PET-OMat-S (machine-learned potential) predicts that AgCuAl2 in R3m has a unit cell volume (hexagonal axes, 12 atoms) of 186.0 Å³.
PET-MAD-S 1.6+D3(BJ) (machine-learned potential) gives ordered AlAs0.5Sb0.5 in Cm, no. 8 a unit cell volume of 206.1 Å³, a number of atoms in the cell of 8 and a volume per atom of 25.76 Å³.
DFT-PBEsol gives lithium zinc arsenide in P4/nmm, no. 129 a unit cell volume (Z = 2) of 101.5 Å³.
DFT-r2SCAN gives the zirconium ruthenium cobalt germanide ZrRuCoGe in P4/nmm, no. 129 a unit cell volume of 114.9 Å³, a number of formula units Z of 2 and a volume per atom of 14.37 Å³.
DFT-HSE06 gives the barium tantalum phosphide BaTaP2 in R-3m, no. 166 a unit cell volume (hexagonal axes) of 265.1 Å³, a number of atoms in the cell of 12 and a volume per atom of 22.09 Å³.
DFT-PBEsol predicts that the gold silver indium antimonide AuAg9InSb in Pm, no. 6 has a unit cell volume of 211.6 Å³ and a number of formula units Z of 1.
DFT-PBEsol predicts that the Hf-Pd-Cu compound Hf2PdCu2 in I4/mmm, no. 139 has a unit cell volume of 158.7 Å³ and a number of atoms in the cell of 10.
r2SCAN+rVV10 predicts that Ca2SbI in R-3m, no. 166 has a unit cell volume (hexagonal axes, Z = 3) of 410.0 Å³.